Computed values

Task: estimate the r2SCAN result for Y₂Se₂S in Cmcm.
Answer: highest polar LO phonon frequency 337 cm-1